Calculated properties

r2SCAN+rVV10 run on orthorhombic ThAgLiTe3 [Cmcm, No. 63] finished: electrons per atom (filled shells, Ag 4d) = 9.8, band centre from the valence band top (filled shells, Ag 4d) = -4.42 eV, electrons per atom (filled shells, Th 6d) = 2.5, electrons per atom (filled shells, Th 5f) = 0.6, band centre from the valence band top (filled shells, Th 5f) = -1.26 eV, electrons per atom (filled shells, Te 5s) = 1.8
r2SCAN+U run on ZnNi2TeO6 [Pnnm] finished: distance to the next valence band of its spin = 0.00 eV
DFT-r2SCAN run on tetragonal MgLa2O2Se2 [P-4m2, No. 115] (remark: signs depend on the cell's orientation) finished: electrons' part of the Pockels coefficient (r51) = -0.24 pm/V, electrons' part of the Pockels coefficient (r13) = -0.23 pm/V
DFT-PBEsol run on cubic InMn4Ti [F-43m, No. 216] finished: net moment = 0.28 μB per atom
PET-OMat-S (machine-learned potential) run on CaMnRuSi2 [I-4m2] (remark: without LO-TO splitting) finished: top optical phonon = 366 cm⁻¹
vdW-DF-cx run on ZrFe4Pd [F-43m] finished: net moment = 1.43 μB per atom
r2SCAN+U run on trigonal VInBaF6 [P3m1, No. 156] finished: mean phonon frequency (Ba) = 82 cm-1, mean phonon frequency (In) = 63 cm-1, mean phonon frequency (V) = 319 cm-1, mean phonon frequency (F) = 243 cm-1
DFT-r2SCAN run on orthorhombic Al5PdRhCa [Imm2, No. 44] (remark: metallic, and in good metals electrons carry most of the heat) finished: bulk over shear modulus = 2.52, longitudinal sound speed = 5.50 km/s, transverse sound speed = 2.80 km/s, mean sound speed = 3.14 km/s, Debye temperature = 357 K, minimum lattice thermal conductivity = 0.90 W/(m K)
DFT-HSE06 run on orthorhombic InRbH2 [Pnma, No. 62] finished: computed least direct gap = 2.00 eV, computed band gap with spin-orbit coupling = 2.00 eV
DFT-r2SCAN run on orthorhombic Dy2EuS4 [Pnma, No. 62] finished: elastic constant (C44) = 44.2 GPa, elastic constant (C55) = 25.5 GPa, elastic constant (C66) = 33.6 GPa
r2SCAN + spin-orbit coupling run on Fe2MnAl [F-43m] finished: orbital moments (spins along a, Mn) = 0.009 μB, orbital moments (spins along a, Al) = 0.004 μB
DFT-HSE06 run on tetragonal ZnCa2N2 [I4/mmm, No. 139], Mn on the Zn site finished: transition level above valence band (+1/0) = 0.49 eV, transition level below conduction band (+1/0) = 1.15 eV, transition level above valence band (0/-1) = 0.61 eV, transition level below conduction band (0/-1) = 1.04 eV